First-principles data

Within r²SCAN, TiTaSi in Fddd is found to have a Ti 3d PDOS at E$_F$ (states/eV/Ti atom) of 1.12, a Ta 5d PDOS at E$_F$ (states/eV/Ta atom) of 0.65 and a Si 3p PDOS at E$_F$ (states/eV/Si atom) of 0.058.
the junction between Zn$_{0.4375}$Cd$_{0.5625}$Se and Zn$_{0.0625}$Cd$_{0.25}$Mg$_{0.6875}$Se on a (001) InP substrate was studied in HSE06 + SOC, where its CBO (Zn$_{0.0625}$Cd$_{0.25}$Mg$_{0.6875}$Se − Zn$_{0.4375}$Cd$_{0.5625}$Se) equals 0.574 eV, its VBO (Zn$_{0.4375}$Cd$_{0.5625}$Se − Zn$_{0.0625}$Cd$_{0.25}$Mg$_{0.6875}$Se) equals 0.525 eV, its computed band gap E$_g$ of Zn$_{0.4375}$Cd$_{0.5625}$Se equals 1.68 eV and its computed band gap E$_g$ of Zn$_{0.0625}$Cd$_{0.25}$Mg$_{0.6875}$Se equals 2.78 eV.
LaY$_2$In in Imm2 was studied in r²SCAN, where its volume equals 31.4 A^3/atom.
Within r²SCAN, LaNiZnGa$_2$ in Imm2 is found to have a N(E$_F$) of 0.55 per eV per atom.
Within r²SCAN, Pt$_2$MnGa in I4/mmm is found to have an EFG tensor eigenvalue V$_{zz}$ for Mn of -2.30 ×10²¹ V/m², a manganese electric field gradient (EFG) asymmetry parameter of 0.00, a magnitude of the Mn quadrupole coupling constant of 18.4 MHz, a maximum manganese nuclear quadrupole resonance (NQR) frequency of 5.51 MHz, an EFG tensor eigenvalue V$_{zz}$ for Ga of -0.80 ×10²¹ V/m² and a gallium electric field gradient (EFG) asymmetry parameter of 0.00.
Within r²SCAN, pyrochlore Nd$_2$Sn$_2$O$_7$ (600 K) is found to have a median mean free path of heat-carrying phonons of 42 nm, a median v$_g$ of heat-carrying phonons of 3.4 km/s and a κ-weighted median phonon relaxation time of 12 ps.
Within r2SCAN+rVV10 with HSE06 band edges, the tetragonal MgGeP$_2$(101)/hexagonal BN(0001) heterointerface is found to have a VBO (MgGeP$_2$ − BN) of 2.31 eV and a CBO (MgGeP$_2$ − BN) of -1.12 eV.
Within r²SCAN, MnRuCuAl2 in I4mm is found to have a site magnetic moment (max.) of 3.81 Bohr magnetons, a magnetization of 0.00 T, a spin polarization ratio at the Fermi energy (absolute value) of 0.00 % and a ferromagnetic stabilization energy relative to the lowest competing magnetic order of -53 meV per magnetic atom.